rhombohedral HfTiN<sub>2</sub> (R-3m, rhombohedral)
functional: PBEsol+SOC
superconducting pairing gap: 1.2 meV
superconducting gap spread: 47 %
superconducting London penetration depth: 35 nm
SC coherence length (ξ): 76 nm
Sommerfeld constant γ including the electron-phonon factor (1 + λ): 6.1 mJ/(K² mol of formula units)
spin-summed density of states at the Fermi energy: 0.38 per eV per atom

tetragonal Cs<sub>2</sub>YbCl<sub>4</sub> (I4/mmm, tetragonal), free holes
functional: HSE06+SOC
remark: The holes are so heavy that they may hop rather than move in bands, which the calculation assumes
absolute Seebeck coefficient S(T = 600 K) at doping level N = 1e+18 cm⁻³: 860 μV/K
absolute Seebeck coefficient S(T = 600 K) at doping level N = 1e+19 cm⁻³: 662 μV/K
absolute Seebeck coefficient S(T = 600 K) at doping level N = 1e+20 cm⁻³: 463 μV/K
absolute Seebeck coefficient S(T = 600 K) at doping level N = 1e+21 cm⁻³: 264 μV/K

LaSb(100)/AlInP<sub>2</sub>(001) [zincblende (100)] junction
functional: r2SCAN+rVV10
remark: this method failed a lab check: work of separation
work per unit area to separate the interface into two free surfaces: 0.84 J/m2

melt-quenched amorphous In<sub>27.6</sub>Zn<sub>15.5</sub>O<sub>56.9</sub>
functional: DFT (r2SCAN)
remark: a learned potential made the glass
static k value: 15.804

AgAsO4 (C2/c), at 300 K
functional: DFT (r2SCAN)
100 × F<sub>cubic</sub>/F<sub>harmonic</sub> at classical thermal displacements: 16
four-phonon share of heat-carrying phonon scattering in per cent: 17
percentage contribution of tunneling to thermal conductivity: 3

orthorhombic Ac<sub>3</sub>N<sub>2</sub>Cl<sub>3</sub> (Cmcm, orthorhombic)
functional: r2SCAN+rVV10
closest Ac–N contact distance: 2.43 Å
closest Ac–Cl contact distance: 2.95 Å

orthorhombic HfWO<sub>4</sub> (Cmmm, orthorhombic)
functional: PET-OMat-S (machine-learned potential)
remark: doubtful: it relaxed to a cell whose proportions differ from the given one's by over 8%
lowest optical phonon frequency at Γ (imaginary shown as negative): -366.7 cm-1

monoclinic C<sub>11</sub>H<sub>11</sub>NO<sub>2</sub> (P2<sub>1</sub>, monoclinic)
functional: r2SCAN+rVV10
stiffness coefficient c<sub>46</sub>: -1.5 GPa

hafnium zirconate (P-1, triclinic), aluminum dopant on a zirconium site (AlZr)
functional: r2SCAN with HSE06 band edges
zero-phonon line for electron capture in charge state 0: 4.18 eV
E<sub>rel</sub> (e⁻ capture at q = 0): 1.30 eV
average vibrational quantum for electron capture by a centre of charge 0: 50 meV
Huang–Rhys factor (lower bound) for electron capture in the 0 charge state: 26.0
classical electron capture barrier for charge state 0: 1.60 eV
emission maximum assuming radiative electron capture by a center of charge 0: 2.88 eV

GaAs(110)/cubic PbTiO<sub>3</sub>(100) junction, fit 3
functional: r2SCAN+rVV10
work per unit area to separate the interface into two free surfaces: 0.717 J/m2
shortest nearest-neighbour distance across the interface: 1.95 Å
dipole-induced potential shift at the interface: 0.452 eV

triclinic SrSi<sub>7</sub>P<sub>10</sub> (P1, triclinic)
functional: DFT (r2SCAN)
maximum squared thickness-shear coupling factor: 2.8 %
maximum effective transverse piezoelectric coefficient e<sub>31</sub>,f: 0.53 C/m2
maximum thin-film energy harvesting figure of merit: 1.9 GPa

Cd4SeS3 (Pmn21), Se on Cd's site, site 4b at 0.24 0.66 0.98
functional: DD-RSH-CAM
(2+/1+) thermodynamic transition level above the valence band edge: 0.58 eV
(2+/1+) thermodynamic transition level below the conduction band edge: 2.03 eV
(1+/0) thermodynamic transition level above the valence band edge: 0.97 eV
donor ionization energy (1+/0): 1.64 eV
acceptor ionization energy (0/1-): 2.30 eV
(0/1-) thermodynamic transition level below the conduction band edge: 0.31 eV

triclinic RbKH<sub>2</sub>S<sub>2</sub>O<sub>6</sub> (P1, triclinic), uniaxial [001] strain of -3%
functional: hybrid DFT (HSE06)
theoretical energy band gap: 6.44 eV

WMnB (Pnma)
functional: DFT (r2SCAN)
electric field gradient (EFG) V<sub>zz</sub> at tungsten nuclei: -5.09 ×10²¹ V/m²
W-site field-gradient asymmetry parameter: 0.27
electric field gradient (EFG) V<sub>zz</sub> at manganese nuclei: 1.39 ×10²¹ V/m²
Mn-site field-gradient asymmetry parameter: 0.67
absolute value of eQV_zz/h at the manganese nucleus: 11.1 MHz
highest-frequency Mn NQR line: 3.11 MHz

BaSrAl4O8 (Imm2)
functional: DFT (r2SCAN)
E<sub>form</sub>: -3.34 eV atom⁻¹

melt-quenched amorphous GeTeSe<sub>2</sub>
functional: r2SCAN+rVV10
remark: a learned potential made the glass
mass density ρ<sub>m</sub>: 4.62 g cm⁻³

tetragonal YCu<sub>2</sub>Ga<sub>2</sub> (P4/nmm, tetragonal)
functional: SevenNet-0 (machine-learned potential)
E<sub>form</sub>: -0.46 eV atom⁻¹

Nb (P63/mmc), V substituting for Nb (16-fold site), 1 in 36
functional: HISS
average DOS within approximately ±0.4 eV of the Fermi level: 0.553 states/eV per atom

monoclinic In<sub>2</sub>SnBi<sub>2</sub> (C2/m, monoclinic)
functional: MS-B86bl
remark: doubtful
average DOS within approximately ±0.2 eV of the Fermi level: 0.451 states/eV per atom

triclinic MnGe<sub>2</sub>F<sub>6</sub> (P-1, triclinic)
functional: r2SCAN+rVV10
maximum spin magnetic moment on a single atom: 4.622 μB

rhombohedral CaAgSCl (R-3m, rhombohedral), using the CaAgSeCl cell parameters
functional: r2SCAN+D3(BJ)
lowest optical phonon frequency at Γ (imaginary shown as negative): 46.59 cm-1

triclinic Gd<sub>2</sub>GeO<sub>4</sub>(CO<sub>3</sub>) (P-1, triclinic)
functional: DFT (r2SCAN)
E above hull: 0.0 meV atom⁻¹
energy of cohesion: 6.30 eV atom⁻¹
crystallographic density D<sub>x</sub>: 6.26 g cm⁻³

tetragonal TiRhCu<sub>2</sub> (P4/mmm, tetragonal)
functional: WC
mean atomic volume: 13.0 Å3/atom

orthorhombic CrRhPt<sub>4</sub> (Fddd, orthorhombic)
functional: DFT (r2SCAN)
partial DOS of Cr 3d states at E<sub>F</sub> per eV and Cr atom: 1.18
partial DOS of Rh 4d states at E<sub>F</sub> per eV and Rh atom: 2.22
partial DOS of Pt 5d states at E<sub>F</sub> per eV and Pt atom: 1.12

tetragonal YInGa<sub>2</sub>N<sub>4</sub> (I-4, tetragonal)
functional: r2SCAN+D3(BJ)-ATM
mean atomic volume: 13.8 Å3/atom

hexagonal MgHf<sub>2</sub>Cu<sub>6</sub> (P6/mmm, hexagonal)
functional: DFT (r2SCAN)
number of 5d electrons per hafnium atom in filled states: 3.3
centre of gravity of the occupied Hf 5d states with respect to the Fermi energy: -2.41 eV
number of 3d electrons per copper atom in filled states: 9.7
centre of gravity of the occupied Cu 3d states with respect to the Fermi energy: -3.23 eV

hexagonal BaZnPb (P6<sub>3</sub>/mmc, hexagonal)
functional: DFT (r2SCAN)
negative of the ratio of the real to the imaginary part of the permittivity at 633 nm: 0.27
solar absorptivity of the opaque material: 50 %
visible light transmittance of a 10 nm film: 39 %
spectral extent of optical hyperbolicity: 0.00 eV
mean interband ε″ (800–2500 nm): 22

Rb2AmTe3O12 (R-3m)
functional: DFT (r2SCAN)
closest Te–O contact distance: 1.88 Å
closest Am–O contact distance: 2.19 Å
closest Rb–O contact distance: 3.14 Å

orthorhombic TiTaVIr (Pmmm, orthorhombic)
functional: DFT (r2SCAN)
density of states at the Fermi level: 0.55 per eV per atom

tetragonal La<sub>2</sub>MnIr<sub>4</sub>Si<sub>3</sub> (P-4m2, tetragonal)
functional: DFT (r2SCAN)
shear modulus: 60.0 GPa
modulus of elasticity: 161 GPa
Poisson's ratio ν: 0.34
crystallographic density D<sub>x</sub>: 11.1 g cm⁻³
bulk modulus (K): 166 GPa
elastic anisotropy (universal index): 0.33

C24H26N4S2 (P-1)
functional: r2SCAN+rVV10
effective mass of holes at 6° to the a-axis: 5.2 m₀
hole effective mass m<sub>h</sub>* at 6° from [001]: 29 m₀

C4H21NO6 (P21/m)
functional: r2SCAN+rVV10
closest H–O contact distance: 0.98 Å
closest H–N contact distance: 1.02 Å
closest C–H contact distance: 1.09 Å